Calculated properties

PET-MAD-S 1.6+D3(BJ) (machine-learned potential) gives Sr2ScAgF8 (space group I4/mmm, No. 139) a lowest optical phonon at the zone centre (negative if imaginary) of 34.70 cm⁻¹.

PET-OMat-S (machine-learned potential) gives chalcopyrite copper aluminum ditelluride (-0.8% (001) biaxial strain) a lowest optical phonon at the zone centre (negative if imaginary) of 48.11 cm⁻¹.

hybrid DFT (HSE06) gives CaLaPtCu (space group Amm2, No. 38) a lowest optical phonon at the zone centre (negative if imaginary) of 78.64 cm⁻¹.

SevenNet-0 (machine-learned potential) gives Co2NiSi3P6 (space group C2) (-1.2% biaxial strain in the (010) plane) (remark: doubtful: it relaxed to a cell whose proportions differ from the given one's by over 8%) a lowest optical phonon at the zone centre (negative if imaginary) of -40.27 cm⁻¹.